PET-MAD, harmonic (on a structure that the potential relaxed and DFT didn't) gives ordered Hg0.5Cd0.5O (Cm, no. 8) a first phononic band gap edge ratio from a machine-learned interatomic potential (upper/lower, 1 when there is no gap) of 1.05, an E_ZP (ML potential) of 45.3 meV per atom, a harmonic lattice entropy at 298 K from ML force field phonons of 62.6 J/(mol K) and a constant-volume heat capacity C_V at 298 K (MLIP, harmonic approximation) of 42.8 J/(mol K).
a learned potential, harmonic, on a structure that the potential relaxed and DFT didn't predicts that LiGdReH6 (F-43m, no. 216) (element: H) has a first phononic band gap edge ratio from a machine-learned interatomic potential (upper/lower, 1 when there is no gap) of 1.44, an E_ZP (ML potential) of 132.5 meV per atom, a harmonic lattice entropy at 298 K from ML force field phonons of 142.2 J/(mol K), a hydrogen phonon band centre from a machine-learned interatomic potential of 995 cm⁻¹ and a one-dimensional root-mean-square displacement of hydrogen at 298 K (MLIP) of 0.187 Å.
a learned potential, harmonic, on a structure that the potential relaxed and DFT didn't gives Sr6In4Pb (P4/mmm, no. 123) a first phononic band gap edge ratio from a machine-learned interatomic potential (upper/lower, 1 when there is no gap) of 1, an E_ZP (ML potential) of 15.7 meV per atom and a harmonic lattice entropy at 298 K from ML force field phonons of 547 J/(mol K).
a learned potential, harmonic, on a structure that the potential relaxed and DFT didn't gives KCu4In4 (I4/m, no. 87) (element: K) a first phononic band gap edge ratio from a machine-learned interatomic potential (upper/lower, 1 when there is no gap) of 1, an E_ZP (ML potential) of 21.1 meV per atom, a harmonic lattice entropy at 298 K from ML force field phonons of 399.6 J/(mol K), a potassium phonon band centre from a machine-learned interatomic potential of 71 cm⁻¹ and a one-dimensional root-mean-square displacement of potassium at 298 K (MLIP) of 0.210 Å.